ZrAs2O6F2 (P-3m1), +1.2% uniaxial strain along [0001]; G0W0+BSE; binding energy E_b of the lowest-energy direct exciton: 1.337 eV; first bright exciton energy E_X: 6.573 eV; n(589 nm) with excitonic effects: 1.690